DFT results

crystal, symmetry, system, theory, remark, result
Sc3CoIr2, Cmmm, -, r²SCAN, -, site moments (Co) 1.29 μB
CsRb2F3, Immm, -, r²SCAN, -, electron mass (along a) 0.46 m_e; electron mass (along b) 0.46 m_e; electron mass (along c) 0.47 m_e
orthorhombic Mg2Fe2Se5, "Pbcm, No. 57", -, r2SCAN+rVV10, -, density 4.60 g/cm³; energy above competing phases 64 meV/atom; cohesive energy 3.80 eV/atom; states at Fermi level 0.16 per eV per atom
hexagonal sodium hydrogen phosphoramidate, "P6_3, No. 173", -, r²SCAN, -, static dielectric constant 5.2
BaAg2SnSeS3, P1, "Sn vacancy, in the growth that favours it most", r2SCAN+rVV10 with HSE06 band edges, further charges may be stable, formation energy with Fermi level at valence band top (charge -1) 2.03 eV; formation energy with Fermi level at valence band top (charge -2) 2.16 eV; formation energy with Fermi level at valence band top (charge -4) 5.07 eV
ZrNbMo, P3m1, -, HSE, -, lowest optical phonon at the zone centre (negative if imaginary) 162.4 cm⁻¹
Ba6SbB3S12, P21/c, -, B3LYP, it relaxed far from the starting structure, theoretical band gap 3.93 eV
tetragonal W5Mo4, "I4/mmm, No. 139", at a pressure of 2.5 GPa, EAM (force field), -, lowest optical phonon at the zone centre (negative if imaginary) 113.8 cm⁻¹